Computed values

[DFT-r2SCAN] ScIr₂Al (Fm3̄m): cell volume per atom = 14.9 A^3/atom
[r²SCAN+rVV10] fcc Th (111) on top of rhombohedral LaAlO₃ (0001): shortest interatomic distance across the interface = 2.25 Å, interfacial dipole = 1.12 eV
[PET-OMAD-S (machine-learned potential)] B4P3Bi (I-42m): E_form = -0.04 eV/atom
[DFT-r2SCAN] WIr₂Ga (P4/mmm): basal-plane ρλ = 11.79 10⁻¹⁶ Ω m², c-axis resistivity–mean free path product = 11.20 10⁻¹⁶ Ω m²
[DFT-HSE06] Ba₂Bi₂O₅ (P2₁/c), Bi 4f7/2: EB measured from E_VBM = 155.45 eV
[DFT-r2SCAN] Sc4SeS3 (Cmmm): average Bader volume of Sc = 10.9 Å3, average Bader volume of Se = 28.3 Å3, average Bader volume of S = 24.9 Å3
[r²SCAN+rVV10] CsTbS₂ (P6₃/mmc): E_form = -2.18 eV/atom
[DFT-r2SCAN] BaPt4Ga (F-43m): minimum optical phonon frequency ω_min at the Γ point (imaginary modes negative) = -38.76 cm^-1
[PBEsol+DMFT] BaCoSn₃ (I4mm): maximum dynamically screened moment of a d shell in the paramagnetic state = 0.209 μB, largest instantaneous d-shell magnetic moment = 1.383 μB, m*/m_band = 1.306
[DFT-PBEsol] Cu₈Ge₃ (C2/m): mass per unit volume = 8.83 g/cm³, decomposition energy ΔEd (compound minus competing phases) = 37 meV/atom, density of states at the Fermi level = 0.32 per eV per atom
[DFT-r2SCAN] AlSiO3(OH) (P21/c), at 600 K: phonon frequency at which cumulative κ_lat reaches 50% of the total = 147 cm^-1, phonon frequency at which cumulative κ_lat reaches 90% of the total = 451 cm^-1
[DFT-r2SCAN] fergusonite LaNbO₄, at 300 K: phonon thermal conductivity along the a axis = 2.7 W/(m·K), lattice thermal conductivity along [010] = 2.3 W/(m·K), phonon thermal conductivity parallel to c = 3.2 W/(m·K)
[DFT-r2SCAN] Y₂Au₃In (Fmmm): R(450 nm) = 42 %, R(550 nm) = 49 %, R(633 nm) = 49 %, R(650 nm) = 49 %
[DFT-PBEsol] NiGaSi₂O₆ (R3), R3 order with 100% unlike pairs: density of states N(E) averaged over approximately EF ± 0.4 eV = 0.294 states/eV per atom, spin polarization around the Fermi energy = -93.13 %, maximum spin magnetic moment on a single atom = 1.000 μB
[DFT-r2SCAN] La₄CoInSb (Cmcm): total DOS at the Fermi energy calculated with SOC = 0.64 per eV per atom
[r²SCAN+U] Ni₂ScSbO₆ (R3): average Bader volume of Ni = 9.0 Å3, average Bader volume of Sc = 8.4 Å3, average Bader volume of Sb = 9.0 Å3, average Bader volume of O = 12.2 Å3
[DFT-r2SCAN] SrMnO2 (Cmc21): E_form = -2.39 eV/atom
[Stillinger-Weber (force field)] Cd₄Hg₂SSe₅ (P3m1): cell volume per atom = 27.3 A^3/atom
[DFT-r2SCAN] Au3Sn2Si (C2/c): average net Bader charge per Au atom = -0.77 e, average net Bader charge per Sn atom = 0.70 e, average net Bader charge per Si atom = 0.90 e
[r²SCAN+D4] Bi₂S₂Se, As_Se in a sheet, 1 in 7: total spin moment per cell = 1 μB, maximum spin magnetic moment on a single atom = 0.294 μB
[DFT-r2SCAN] Zr3IrPd (Cmcm): calculated bandgap energy = 0.00 eV
[r²SCAN+rVV10 with HSE06 band edges] C20H44Li2N4 (P-1), N vacancy, site 2i at 0.11 0.59 0.21, in equilibrium with the phases into which the crystal would decompose (remark: further charges may be stable): ΔEf(q = +1) with the Fermi energy at the VBM = -0.32 eV, ΔEf(q = 0) with the Fermi energy at the VBM = 2.35 eV, ΔEf(q = -1) with the Fermi energy at the VBM = 4.99 eV
[DFT-r2SCAN] Ta₃W (011) (Immm): γ_surf = 3.03 J/m²
[r²SCAN shifted to the HSE06 gap] BaYF₆ (P1̄): refractive index at 589 nm at 17° to the c axis = 1.51, refractive index at 589 nm in a direction 51° from the a axis = 1.52, refractive index for 589 nm light polarised at an angle of 16° to the b-axis = 2.15
[HISS+SOC] Rh₂CdHg₃ (Cmmm), +3% uniaxial strain along [010]: calculated bandgap energy = 0.00 eV
[DFT-r2SCAN] NaInSe2 (P-3m1), -3% biaxial strain in the (0001) plane: unit cell dimension a = 3.861 Å, lattice parameter c = 7.164 Å, mass per unit volume = 5.311 g/cm³, mean NN distance = 2.802 Å, min. In–1NN distance = 2.740 Å, first-shell In bond distance (max.) = 2.740 Å
[DFT-r2SCAN] Sc₂CoAl₈ (P4/mmm), neutral Alᵢ, 33-atom cell: maximum atomic displacement in the host lattice = 0.153 Å
[PBEsol+SOC] NiIr8 (I4/mmm): temperature coefficient of resistivity at 300 K = 0.36 % per K, ρ(77 K) = 2.8 μΩ·cm, ρ_wire (8 nm, 300 K, best of three axes) = 26 μΩ·cm, current-weighted electron mean free path at 300 K = 4.2 nm, Drude relaxation time at 300 K = 9.3 fs, κe (Wiedemann–Franz, 300 K) = 39 W/(m·K)
[r²SCAN+U] NiSiF₆ (R3̄): principal EFG component Vzz at the Ni site = -0.199 ×10²¹ V/m², ηQ(Ni) = 0.00, Ni quadrupolar coupling constant CQ (absolute value) = 0.778 MHz, highest nuclear quadrupole resonance frequency of nickel = 0.389 MHz, principal EFG component Vzz at the Si site = -0.12 ×10²¹ V/m², ηQ(Si) = 0.00
[r²SCAN+rVV10] Sn5Se4S (C2/m): elastic stiffness C46 = -18.5 GPa
[r²SCAN+rVV10] HfTe₂–monolayer phosphorene interface: unrelaxed work of separation W_sep = 0.283 J/m², interlayer spacing at the contact = 3.534 Å, contact work function = 4.827 eV, vacuum level (VL) shift due to the added sheet = 0.070 eV
[HISS] CoPdAgIn (Pmmm): minimum optical phonon frequency ω_min at the Γ point (imaginary modes negative) = 101.3 cm^-1